Calculated properties

HSE06 hybrid DFT gives hexagonal TmGaO3 (P6_3cm) (remark: 4f moments left out) a net magnetic moment of 0.00 μB/formula unit.
revPBE predicts that orthorhombic EuF3 (remark: it relaxed far from the starting structure) has a total spin moment of 6.0 μB/formula unit.
DFT-LDA predicts that rhombohedral Ba6Ni5O15 (R32) has a total magnetic moment per formula unit of 1.96 μB.
PBE+U predicts that orthorhombic Ca4Fe6O13 (Fmm2) has a total magnetic moment of 0.00 μB per formula unit.
r2SCAN meta-GGA gives orthorhombic VRhPt4 (Cmc2_1) a magnetic moment per formula unit of 0.05 μB.
r2SCAN meta-GGA predicts that Fe3Si (Pm-3n) has a magnetic moment of 7.61 μB per formula unit.
DFT (PBE) gives full-Heusler YPd2Pb a total magnetic moment per formula unit of 0.00 μB.
r2SCAN meta-GGA gives trigonal SrEuBe2Si2 (P-3m1) a total spin moment per formula unit of 7.10 μB.
r²SCAN+rVV10 gives tetragonal RbPb2Cl5 (I4/mcm) a magnetic moment of 0.00 μB per formula unit.
r²SCAN+rVV10 gives monoclinic SrSnI4 (C2/m) a magnetic moment of 0.00 μB/formula unit.
r2SCAN meta-GGA gives orthorhombic Na2CuO2 (Immm) (remark: other calculations of this phase find no net moment) a total magnetization per formula unit of 1.0 μB.
rSCAN gives monoclinic Ta2VO6 (C2/m) (remark: other calculations of this phase find no net moment) a total magnetic moment of 3.00 μB per formula unit.
r2SCAN meta-GGA gives orthorhombic ThNbN2 (Pnma) a total spin moment per formula unit of 0.00 μB.
r2SCAN meta-GGA gives Mn2Ni5Ge (Pbam) a magnetic moment of 10.27 μB/formula unit.
r2SCAN meta-GGA gives Li8GdCu (Pmma) (remark: the magnetic order is undecided) a magnetic moment of 0.00 μB per formula unit.
HSE06 hybrid DFT gives tetragonal Fe5CoRh2 (P4/mmm) (remark: another spin order may be lower) a magnetic moment of 19.06 μB per formula unit.
r2SCAN meta-GGA predicts that monoclinic Ca3Al2O6 (C2/m) has a net magnetic moment of 0.00 μB/formula unit.
HSE06 hybrid DFT gives monoclinic Cr2GaC (C2/m) (remark: another spin order may be lower) a total magnetic moment of 5.64 μB/formula unit.
DFT (PBE) gives hexagonal IrSi (P6_3/mmc) a total magnetic moment of 0.00 μB/formula unit.
r²SCAN+rVV10 gives monoclinic Sr4BiO7 (P2_1) (remark: the magnetic order is undecided) a total spin moment of 1.00 μB per formula unit.
r²SCAN+U+rVV10 predicts that rhombohedral LiTiV2F15 (R3c) has a magnetic moment of 0.00 μB per formula unit.
r2SCAN meta-GGA gives Pd4Ni (Immm) (remark: another spin order may be lower) a total spin moment of 2.38 μB/formula unit.
rev-vdW-DF2 predicts that rhombohedral Pb3Bi2Te6 (R-3m) has a total spin moment of 0.00 μB/formula unit.
HSE06 hybrid DFT gives orthorhombic MnFeB2 (Amm2) a total spin moment of 4.97 μB per formula unit.